{"formula": "InLa₂Zn₂", "sg": "P4/mbm", "xc": "r²SCAN", "unit cell volume [Å³]": 256.4, "number of formula units Z": 2}
{"formula": "Sn3Si", "sg": "I-42d", "xc": "vdW-DF-cx", "volume of the conventional unit cell [Å³]": 401.7, "number of atoms in the cell": 16}
{"formula": "Al₅Ru₄Zn", "sg": "P4/mmm", "xc": "r²SCAN", "unit-cell volume [Å³]": 135.0, "number of formula units Z": 1}
{"formula": "MgSiAsP", "sg": "I212121", "xc": "GGA-PBEsol", "unit-cell volume (16 atoms) [Å³]": 351.1}
{"formula": "Cl₆Cu₂Mo", "sg": "R3", "xc": "r²SCAN+D3(BJ)", "unit cell volume (hexagonal axes, Z = 3) [Å³]": 585.4}
{"formula": "Na2NiH4", "sg": "I4/mmm", "xc": "optB86b-vdW", "conventional cell volume (14 atoms) [Å³]": 135.2}
{"formula": "AsBa₂GaPd₆", "sg": "R3̄m", "xc": "PET-MAD-S 1.6 (machine-learned potential)", "conventional cell volume (hexagonal axes, 30 atoms) [Å³]": 656.9, "volume per atom [Å³]": 21.90}
{"formula": "C₂ILa₂", "sg": "C2/c", "xc": "r²SCAN", "unit cell volume (20 atoms) [Å³]": 484.6, "volume per atom [Å³]": 24.23}
{"formula": "Ni4Al", "sg": "I4/m", "xc": "LDA", "conventional cell volume [Å³]": 104.9, "number of atoms in the cell": 10}
{"formula": "BaAlB₄O₈(OH)·H₂O", "sg": "C2/c", "xc": "r²SCAN", "unit-cell volume [Å³]": 1617, "number of formula units Z": 8, "volume per atom [Å³]": 10.64}
{"formula": "Al₂B₆Fe₂₀Mg", "sg": "Fm3̄m", "xc": "GGA-PBE", "unit cell volume [Å³]": 1210, "number of formula units Z": 4, "volume per atom [Å³]": 10.43}
{"formula": "C₂Hf₃NbSi₂", "sg": "P3m1", "xc": "r²SCAN+rVV10", "volume of the unit cell [Å³]": 119.4, "number of formula units Z": 1}
{"formula": "ordered Hf₀.₅Ti₀.₅N", "sg": "C2", "xc": "GGA-PBEsol", "unit cell volume [Å³]": 250.7, "number of atoms in the cell": 24}
{"formula": "GeMg₂S₄", "sg": "Fd3̄m", "xc": "HSE", "cell volume V (56 atoms) [Å³]": 1087, "volume per atom [Å³]": 19.41}
{"formula": "Lu₂NiOs₃", "sg": "R3̄m", "xc": "GGA-PBE", "unit cell volume (hexagonal axes) [Å³]": 304.7, "number of atoms in the cell": 18}
{"formula": "CuFeSi", "sg": "Cmcm", "xc": "GGA-PBEsol", "cell volume [Å³]": 133.4, "number of atoms in the cell": 12, "volume per atom [Å³]": 11.11}